Computed values

Hf2Au (I4/mmm) was studied in r2SCAN, where its ρ_0λ within the basal plane equals 19.21 10⁻¹⁶ Ω m² and its ρ_0λ along c equals 31.14 10⁻¹⁶ Ω m².
hcp Mg (P6_3/mmc) (ε_biax = +3% in the (0001) plane, all other strains zero) was studied in r2SCAN, where its ρ_0λ within the basal plane equals 10.41 10⁻¹⁶ Ω m², its ρ_0λ along c equals 10.21 10⁻¹⁶ Ω m² and its ⟨σ_∥⟩ (tension positive) equals 2.503 GPa.